{"compound": "hexagonal RbZnSb", "space_group": "P-6m2, #187", "method": "PBE", "D_calc [g/cm³]": 4.33, "cohesive energy (E_coh) [eV atom⁻¹]": 1.92}
{"compound": "tetragonal CuInCl₂", "space_group": "I-4m2, #119", "method": "r2SCAN", "D_calc [g/cm³]": 4.41, "energy above the lowest-energy combination of other phases [meV atom⁻¹]": 193, "cohesive energy (E_coh) [eV atom⁻¹]": 2.98}
{"compound": "B2NP", "space_group": "P-4m2", "method": "LDA", "lowest ω_opt(Γ) (< 0 if imaginary) [cm-1]": 409.6}
{"compound": "trigonal NaCaCu₂As₂", "space_group": "P-3m1, #164", "method": "r2SCAN", "bulk resistivity at room temperature [μΩ·cm]": 13.3}